Within r2SCAN with spin–orbit coupling, electrons as charge carriers in Ca₂SeS (P4/nmm, tetragonal) is found to have a Seebeck coefficient at 600 K (doping 1e+18 per cm³) of -589 μV/K, a Seebeck coefficient at 600 K (doping 1e+19 per cm³) of -392 μV/K, a Seebeck coefficient at 600 K (doping 1e+20 per cm³) of -202 μV/K and a Seebeck coefficient at 600 K (doping 1e+21 per cm³) of -65 μV/K.
Within r2SCAN with spin–orbit coupling, valence-band holes in Ca₂Bi₂O₅ (P2₁/c, monoclinic) is found to have a Seebeck coefficient at 600 K (doping 1e+18 per cm³) of 661 μV/K, a Seebeck coefficient at 600 K (doping 1e+19 per cm³) of 464 μV/K, a Seebeck coefficient at 600 K (doping 1e+20 per cm³) of 271 μV/K and a Seebeck coefficient at 600 K (doping 1e+21 per cm³) of 99 μV/K.